First-principles data

Q: What does r2SCAN+rVV10 give for monoclinic Cs2GeH4 in P21/m, no. 11?
A: The average Cs Bader charge is 0.79 e, the average Ge Bader charge is 0.51 e and the average H Bader charge is -0.52 e.

Q: What does HSE06 + SOC give for holes in HgTiO3 in R-3c?
A: The (PF/τ)_max (300 K, abs(S) ≥ 100 μV/K) is 10 ×10¹⁰ W/(m K² s).